DFT-r2SCAN predicts that Zn4Pd3 (space group Immm) has a total spin moment of 0.00 μB/formula unit.

DFT-r2SCAN gives zinc molybdate (space group I-4) a total spin moment of 0.00 μB/formula unit.

DFT-r2SCAN predicts that MnIn2 (space group P4/mmm) (remark: other calculations of this phase find no net moment) has a total spin moment of 3.39 μB/formula unit.

DFT-PBE predicts that beta1-InMg3 has a total spin moment of 0.00 μB/formula unit.